cubic KLi3I4 (Pm-3m) by PET-OMAD-S (machine-learned potential) => unit cell volume 250.5 Å³, number of formula units Z 1
monoclinic HfO2 (P2_1/c) by PET-OMat-S (machine-learned potential) => unit cell volume (Z = 4) 140.0 Å³
rhombohedral CuF3 (R-3) by r2SCAN+rVV10 => unit cell volume (hexagonal axes, 24 atoms) 283.9 Å³
rhombohedral Zn2Ti3Nb2N4 (R-3m) by DFT (r2SCAN) => unit cell volume (hexagonal axes) 385.4 Å³, number of atoms in the cell 33, volume per atom 11.68 Å³
tetragonal Sc2HfTl (P4/mmm) by PET-OMat-S (machine-learned potential) => unit cell volume 93.24 Å³, number of formula units Z 1
Hf6AlGaN2 (Amm2) by DFT (r2SCAN) => unit cell volume 327.6 Å³, number of formula units Z 2
tetragonal Cr2Pt9In (P4/mmm) by DFT (r2SCAN) => unit cell volume 183.4 Å³, number of atoms in the cell 12
Ga5Ge3 (C2) by DFT (r2SCAN) => unit cell volume (Z = 20) 3376 Å³, volume per atom 21.10 Å³
B2 CoFe (Pm-3m) by DFT-PBEsol => unit cell volume (2 atoms) 21.91 Å³
rhombohedral Hf2TaNbV8 (R3m) by DFT-PBE => unit cell volume (hexagonal axes) 567.1 Å³, number of formula units Z 3
monoclinic ReO3F (P2/c) by r2SCAN+rVV10 => unit cell volume 405.3 Å³, number of formula units Z 6
rhombohedral VTiCN (R3m) by PET-OMat-S (machine-learned potential) => unit cell volume (hexagonal axes, 12 atoms) 112.8 Å³
SrCuScF6 (P-1) by DFT (r2SCAN) => unit cell volume (Z = 4) 494.6 Å³
rhombohedral Ca3Sc4O9 (R3) by MACE-MPA-0 (machine-learned potential) => unit cell volume (hexagonal axes, Z = 3) 638.2 Å³, volume per atom 13.30 Å³
hexagonal Sc3V3N8 (P-6) by DFT-PBE => unit cell volume 205.2 Å³, number of formula units Z 1
tetragonal BaTeSe2 (P4mm) by BEEF-vdW => unit cell volume 131.3 Å³, number of atoms in the cell 4
TaWSi4 (Cmmm) by DFT-PBEsol => unit cell volume 166.2 Å³, number of formula units Z 2
monoclinic CoCd3O4 (Pm) by DFT-PBEsol => unit cell volume 117.8 Å³, number of formula units Z 1
monoclinic PbGe3TeSe3 (Cm) by DFT-PBE => unit cell volume (16 atoms) 450.1 Å³, volume per atom 28.13 Å³
B1 PbTe by DFT-PBE => unit cell volume 283.5 Å³, number of atoms in the cell 8
monoclinic Sb2S3 (P2_1/m) by SOGGA => unit cell volume 258.8 Å³, number of atoms in the cell 10
orthorhombic ScC (Pnma) by DFT (r2SCAN) => unit cell volume (16 atoms) 198.9 Å³, volume per atom 12.43 Å³
orthorhombic KO3 (Imm2) by DFT (r2SCAN) => unit cell volume 148.4 Å³, number of formula units Z 2
cubic MgSc3O (Pm-3m) by DFT (LDA) => unit cell volume 84.38 Å³, number of formula units Z 1, volume per atom 16.88 Å³
rhombohedral Y2Sc (R3m) by DFT (r2SCAN) => unit cell volume (hexagonal axes, 9 atoms) 274.4 Å³, volume per atom 30.49 Å³
tetragonal SrWO4 by r2SCANh => unit cell volume 350.2 Å³, number of formula units Z 4, volume per atom 14.59 Å³
hexagonal WO3 (P6/mmm) by PET-OMAD-S (machine-learned potential) => unit cell volume (12 atoms) 180.6 Å³, volume per atom 15.05 Å³
tetragonal Hf2TiC2O (I4/mmm) by SevenNet-0 (machine-learned potential) => unit cell volume (12 atoms) 139.1 Å³
NiAs-type ZrTe (P6_3/mmc) by DFT-PBEsol => unit cell volume (4 atoms) 92.59 Å³
orthorhombic SrMgAgZn2 (Imm2) by DFT (r2SCAN) => unit cell volume (Z = 2) 223.8 Å³
rhombohedral Na3LuF6 (R3) by DFT (r2SCAN) => unit cell volume (hexagonal axes) 423.9 Å³, number of formula units Z 3, volume per atom 14.13 Å³
orthorhombic BaAsF (Cmcm) by r2SCAN+rVV10 => unit cell volume (Z = 4) 283.3 Å³, volume per atom 23.61 Å³